Computed values

r2SCAN run on CsK (space group Pm-3m) finished: cell volume V = 196.1 Å³, number of formula units Z = 1
r²SCAN+rVV10 run on HgBa3Na2Po2Te2 (space group #129) finished: unit-cell volume = 765.6 Å³, number of formula units Z = 2
r²SCAN+rVV10 run on Mg5TeO6(TeO3)2 (space group R3) finished: unit cell volume (hexagonal axes, 60 atoms) = 752.4 Å³
PBE run on AlGaSc2O6 (space group #146) finished: cell volume V (hexagonal axes, 30 atoms) = 316.6 Å³, volume per atom = 10.55 Å³
r2SCAN run on Be15GeS16 (space group #217) finished: cell volume (Z = 2) = 967.7 Å³, volume per atom = 15.12 Å³
r2SCAN run on ZrRb3F7 (space group #127) finished: unit-cell volume = 416.0 Å³, number of formula units Z = 2, volume per atom = 18.91 Å³
PBEsol run on SnSi3 (space group #51) finished: volume of the conventional unit cell = 183.6 Å³, number of formula units Z = 2
r2SCAN run on HgCdI4 (space group I-4) finished: unit cell volume = 520.8 Å³, number of atoms in the cell = 12
LAK run on full-Heusler SnNi2Hf (space group #225) finished: unit-cell volume (Z = 4) = 251.5 Å³
r2SCAN run on CaGe2P2 (space group R-3m) finished: volume of the conventional unit cell (hexagonal axes) = 310.8 Å³, number of atoms in the cell = 15
HSE06+D3(BJ) run on HfZrSnS6 (space group R3) finished: unit cell volume (hexagonal axes, 27 atoms) = 585.0 Å³
HSE06+D3(BJ) run on Nb5S2 (space group #139) finished: cell volume = 222.7 Å³, number of formula units Z = 2, volume per atom = 15.91 Å³
optPBE-vdW run on MoZr2N (space group Immm) finished: cell volume = 135.2 Å³, number of formula units Z = 2
r2SCAN run on Zr8C4N3 (space group #12) finished: cell volume V (Z = 2) = 404.4 Å³, volume per atom = 13.48 Å³
PBEsol run on SrHfO3 (space group Imma) finished: unit cell volume = 268.9 Å³, number of atoms in the cell = 20
MACE-MPA-0 (machine-learned potential) run on ZnCa3O4 (space group #6) finished: cell volume V (Z = 1) = 125.4 Å³